LiCuF4 (C2/m), temperature: 300 by Boltzmann equation in PET-MAD, on a structure that the potential relaxed and DFT didn't → off-diagonal fraction κOD/κL at 300 K (phonon Boltzmann transport, MLFF) 6.45 %, four-phonon scattering rate normalized to the total rate for heat-carrying phonons at 300 K (BTE with MLP force constants) 18.7 %, phonon mean free path at which the normalized cumulative κL reaches 0.5 (BTE with an MLFF, T = 300 K) 7.6 nm, lattice contribution to the a-axis thermal conductivity at 300 K (MLFF + BTE) 2.50 W/m-K, lattice thermal conductivity along the b axis at 300 K from the Boltzmann transport equation with a machine-learning potential 3.97 W/m-K, phonon thermal conductivity along the c axis at 300 K from the BTE with an ML potential 3.33 W/m-K